First-principles data

formula & theory & shortest distance across [Å] & interface dipole [eV] \\
\hline
cubic ThP(100)/tetragonal TeO₂(101) interface & r²SCAN+rVV10 & 2.15 & -0.87 \\